DFT results

We ran r2SCAN+rVV10 on monoclinic Co₂SnSeS₂ [C2/m] and found that its unit-cell volume is 397.1 Å³ and its number of formula units Z is 4.

When monoclinic thallium tin sulfide Tl₂SnS₃ [C2/m] is calculated with PBE0, the unit-cell volume is 697.9 Å³ and the number of atoms in the cell is 24.